Computed values

| formula | space group | case | theory | longest Ce bond length in the first coordination shell [angstrom] | ΔV/V [%] |
|---|---|---|---|---|---|
| monoclinic CeAs$_5$ | P2$_1$/m | at 3 GPa | DFT (PBEsol) | 3.199 | -4.403 |